Compound, Symmetry, Theory, Remark, Result
Cu2La5Pd, I4/mcm, r2SCAN, -, ΔE_hull 54 meV per atom; atomisation energy per atom 4.19 eV per atom; density 6.95 g/cm³
Cs2HoNdO4, P-3m1, r2SCAN, 4f levels left out, ΔE_hull 16 meV per atom; density 6.90 g/cm³